- Ce₂MgNi₂ intermetallic (space group P4/mbm, no. 127): r2SCAN unit cell volume 203.6 Å³, number of formula units Z 2, volume per atom 20.36 Å³
- TiRuAl₄ intermetallic (space group Cmmm, no. 65): PBEsol volume of the unit cell 216.6 Å³, number of atoms in the cell 12, volume per atom 18.05 Å³
- monoclinic LiYO₂: r2SCAN volume of the conventional unit cell (Z = 4) 207.4 Å³
- CdI2-type magnesium diiodide: LDA unit cell volume 96.39 Å³, number of formula units Z 1
- Al₃In₂NAs₄ (space group Imm2, no. 44): vdW-DF-C09 conventional cell volume 446.1 Å³, number of formula units Z 2
- Al₃Au₄Sn intermetallic (space group Im3̄m, no. 229): PET-OMat-S (machine-learned potential) unit-cell volume (Z = 2) 292.9 Å³
- Hf4C2BiAs (space group P-6m2): r2SCAN cell volume V (8 atoms) 135.8 Å³, volume per atom 16.98 Å³
- Zr₄CdC₂As (space group P6̄m2, no. 187): r2SCAN (remark: doubtful) unit cell volume 140.0 Å³, number of formula units Z 1